Crystal, Space group, Case, Functional, Result
AlTaO4, C2/m, Ta_i, r2SCAN with HSE06 band edges, free-to-bound emission linewidth at 300 K (hole capture in charge state +3) 0.65 eV
DyAl3Cl12, P3112, Zr on Dy's site, r2SCAN+rVV10 with HSE06 band edges, photoluminescence linewidth at 300 K for recombination of a conduction-band electron with the defect in charge state +1 0.45 eV